Calculated properties

Crystal	Space group	Functional	Unit cell volume (20 atoms) [Å³]
Ag2PbO2	C2/c	PET-OMat-S (machine-learned potential)	370.5